First-principles data

a-Ge0.12Si0.21Te0.38Se0.29; r²SCAN+rVV10 (remark: a learned potential made the glass); density 4.26 g/cm³
Mg2Au4Al3 in Cmce; r²SCAN; states at the Fermi level per eV per atom of its element (Au 5d) 0.071; states at the Fermi level per eV per atom of its element (Al 3p) 0.39
Ba4SbP2 in I-42d; r²SCAN+rVV10; field gradient Vzz (Ba) -7.09 ×10²¹ V/m²; field gradient's asymmetry (Ba) 0.65; quadrupole coupling size (Ba) 40.4 MHz; highest NQR line (Ba) 21.6 MHz; field gradient Vzz (Sb) 1.22 ×10²¹ V/m²; field gradient's asymmetry (Sb) 0.00
K3NaIrO6 in R-3c; HSE06; sizes of the largest moments within atomic spheres (Ir) 0.46 μB; sizes of the largest moments within atomic spheres (O) 0.34 μB
Ba6Y2Ti4O17 in P63/mmc; HSE06; electronic permittivity 3.89; refractive index 1.97; birefringence 0.049; reflectance below the gap 0.107; electronic polarisability 53.1 Å³ per formula unit
CuZn2InSe4 in I-42m; r²SCAN; lattice thermal conductivity along c at 300 K by the Boltzmann equation in r2SCAN 8.28 W/(m K)
MgHg2Zn3Te6 in P3m1, uniaxial [0001] strain of -3.6%; HSE06; theoretical band gap 1.25 eV
Sc3C2 in P-3m1; HSE06; bulk modulus 74 GPa
ordered Na5.5Li2.5Ba7N3 in F-43m; r²SCAN; states at the Fermi level 0.46 per eV per atom
BaCu2Se2 in P-3m1; r²SCAN; distance to the next valence band 0.00 eV
NbNiZn2 in I4/mmm; r²SCAN; volume 14.0 Å³ per atom
CdGaSbTe in R3m; r²SCAN+rVV10; volume 31.3 Å³ per atom
germanium(111)/beryllium interface; r²SCAN with HSE06 band edges; electron barrier 0.706 eV; hole barrier -0.0532 eV
SnIrTe in P21; r²SCAN; bulk modulus 116 GPa
BeGa2SnAs4 in I-42m; r²SCAN; shear modulus 47 GPa; Young's modulus 115 GPa
SrAu4Ga in Cmcm; r²SCAN; permittivity at 633 nm (ε1) -17; permittivity at 633 nm (ε2) 16
Sc4Ge2Sb in I-42d; r²SCAN; mean Bader basin volume (Sc) 12.3 Å³; mean Bader basin volume (Ge) 31.6 Å³; mean Bader basin volume (Sb) 36.1 Å³
SrV3(BO3)4 in P1; r²SCAN+U; formation energy -2.71 eV per atom
Ta4NiB in P4/mcc; r²SCAN (remark: metallic, and in good metals electrons carry most of the heat); bulk over shear modulus 1.74; longitudinal sound speed 5.32 km/s; transverse sound speed 3.04 km/s; mean sound speed 3.37 km/s; Debye temperature 412 K; minimum lattice thermal conductivity 1.1 W/(m K)
CuGaSeS in I212121, Ga-on-Cu antisite defect (Ga_Cu); HSE06 (remark: further charges may be stable); transition level above valence band (+2/0) 1.23 eV; transition level below conduction band (+2/0) 0.52 eV
ZnHg3S2TeSe in Imm2; Stillinger-Weber (force field); bulk modulus 62 GPa
Hf3Ti2Sn in Cmmm; r²SCAN; plasma frequency 1.54 eV; rms Fermi velocity 1.87 ×10⁵ m/s; resistivity times mean free path 44.1 ×10⁻¹⁶ Ω m²; lowest plasma frequency 1.27 eV; highest plasma frequency 1.66 eV; resistivity times mean free path along best axis 36.9 ×10⁻¹⁶ Ω m²
VSe in Cmcm; GGA-PBEsol; shear modulus (Hill average) 51.69 GPa; Young's modulus (Hill average) 131.2 GPa; largest spin moment on one atom 2.079 μB; Poisson's ratio (Hill average) 0.269; longitudinal speed of sound in a polycrystal 5.037 km/s; transverse speed of sound in a polycrystal 2.831 km/s
TiV5Mo2 in I4/mmm; r²SCAN; interband ε2 (0.5 eV) 77; interband ε2 (0.75 eV) 50; interband ε2 (1 eV) 39; interband ε2 (1.25 eV) 26; interband ε2 (1.5 eV) 23; interband ε2 (2 eV) 22